At the r2SCAN level, GeS2O6 (P21/c) shows a cell volume (18 atoms) of 234.4 Å³ and a volume per atom of 13.02 Å³.

At the PBE+U level, SrInVO4 (Pnma) shows a cell volume (28 atoms) of 358.7 Å³.